Computed values

Formula & Symmetry & System & Theory & Result & expt. \\
\hline
Be8Si3 & Ibam & - & r2SCAN & r.m.s. velocity on the Fermi surface 7.08 10⁵ m/s; intraband plasma frequency for a-axis polarisation 5.20 eV; b-axis plasma frequency 5.03 eV; plasma frequency for light polarized along c 7.69 eV & - \\
Zn$_2$Y$_6$S & P2$_1$/c & - & r2SCAN & electric field gradient V$_{zz}$ at Zn 3.43 ×10²¹ V/m²; η of the EFG at Zn 0.86; abs(C$_Q$) for Zn 10.1 MHz; frequency of the uppermost Zn NQR line 2.74 MHz; electric field gradient V$_{zz}$ at S -0.95 ×10²¹ V/m²; η of the EFG at S 0.63 & - \\
MnWO₃(SeO₄) & #12 & - & r2SCAN+U+rVV10 & formation energy from the elements -1.5 eV atom⁻¹ & - \\
Pt$_8$CrW$_3$ & Pmmm & double counting: fixed, bands: r2scan, kelvin: 600 & r2SCAN+DMFT at 600 K with a fixed double counting & magnetic-ion share of the DMFT DOS at the gap edge where that share is smaller (0 if gapless or if a wide band sets the gap) 0.00 % & - \\
Sn$_4$ZnAu$_3$Ca$_2$ & P$\bar{4}$m2 & - & r2SCAN & CIELAB lightness L* 78; redness (a*) -1; yellowness (b*) -1; metric chroma C*$_{ab}$ 2 & - \\
AlMgSr & Imm2 & - & r2SCAN & formation energy from the elements -0.2 eV atom⁻¹ & - \\
MnF$_3$ & Pm$\bar{3}$m & magnetic moments reversed on every other (110) plane & r2SCAN & near-Fermi-level density of states (DOS, window half-width ≈ 0.4 eV) 0.382 states/eV per atom; largest atomic spin magnetic moment 3.363 μ_B & MnF3 (monoclinic, C2/c): ordered moment = 4 μB (for Mn, neutron diffraction) \\
trigonal zirconium ditelluride (0001) grown on cubic cesium hexachloroplumbate(IV) (110) & - & - & r2SCAN+rVV10 & shortest interatomic distance across the interface 3.38 Å; interface dipole -0.976 eV & - \\
NbFeRbTe$_3$ & P2$_1$/m & - & r2SCAN+rVV10 & Rb 4p electron count per atom (filled states) 6.0; mean energy of the filled rubidium 4p states measured from the Fermi level -12.36 eV; Fe 3d electron count per atom (filled states) 6.7; mean energy of the filled iron 3d states measured from the Fermi level -3.02 eV; Nb 4d electron count per atom (filled states) 4.3; mean energy of the filled niobium 4d states measured from the Fermi level -2.73 eV & - \\
Cd7HgS6Te2 & P3m1 & neutral Cd interstitial, 48-atom cell, from the pure elements & PET-OMat-S (machine-learned potential) & formation energy 1.3 eV & - \\
PuCuNa$_2$Cl$_8$ & P$\bar{1}$ & - & r2SCAN+rVV10 & m$_e$* at 13° from the ab-plane normal 35 m_0 & - \\
ZnAu$_2$(CN)$_8$·8H$_2$O & P$\bar{1}$ & - & r2SCAN+rVV10 & electric field gradient V$_{zz}$ at Zn 1.82 ×10²¹ V/m²; η of the EFG at Zn 0.89; abs(C$_Q$) for Zn 5.37 MHz; frequency of the uppermost Zn NQR line 1.44 MHz & - \\